{"compound": "tetragonal Pt2ZrMgSb2", "space_group": "I-42d", "system": "holes", "method": "HSE06 with spin–orbit coupling", "maximum S²σ/τ at room temperature [×10¹⁰ W/(m K² s)]": 4.3, "maximum S²σ/τ at 600 K [×10¹⁰ W/(m K² s)]": 14, "maximum S²σ/τ at 900 K [×10¹⁰ W/(m K² s)]": 28}
{"compound": "tetragonal Zn4RuBa2", "space_group": "I4/mmm", "method": "r²SCAN", "remark": "metallic, and in good metals electrons carry most of the heat", "bulk modulus divided by modulus of rigidity": 3.13, "longitudinal speed of sound [km/s]": 3.19, "v_t [km/s]": 1.51, "Debye-averaged speed of sound [km/s]": 1.70, "T_Debye [K]": 165, "glass limit of κ_lat [W/(m·K)]": 0.37}